compound	symmetry	method	result
GaSiO3	P-31m	a learned potential, harmonic, on a structure that the potential relaxed and DFT didn't	upper edge divided by lower edge of the lowest-frequency gap in the phonon spectrum computed with a machine-learning force field (1 without a gap) 1; ZPE (MLIP) 93.3 meV per atom; MLIP vibrational entropy S_vib at 298 K 62.0 J/(mol K)
Al2PAs	No. 11	PBEsol	lowest zone-centre optic mode frequency (negative when imaginary) 59.42 1/cm; mean linear expansion coefficient α at 300 K 3.656 10⁻⁶/K; Grüneisen parameter at 300 K 0.484; CP(T = 300 K) 86.56 J/(mol K); entropy S at T = 298.15 K 100.56 J/(mol K)
Sr2NiPt	No. 38	r²SCAN	formation energy relative to the convex hull 80 meV per atom; cohesive energy (E_coh) 3.94 eV per atom; Fermi-level density of states 0.52 per eV per atom; unrenormalised electronic heat capacity coefficient 4.96 mJ/(mol K²); density 6.68 g/cm3; energy of formation including the spin-orbit interaction -0.437 eV per atom
MgMn4S5	No. 139	r2SCAN, quasi-harmonic to first order, at constant pressure, with the electrons' part, if any	heat capacity at constant pressure at 300 K (r2SCAN) 238 J/(mol K)